DFT results

Q: What does the Bethe-Salpeter equation for an X-ray absorption spectrum (on r²SCAN's bands) give for BF₄NO₃S [No. 1]?
A: The σ_abs at the first N K-edge XAS peak (BSE) is 15.98 Mb.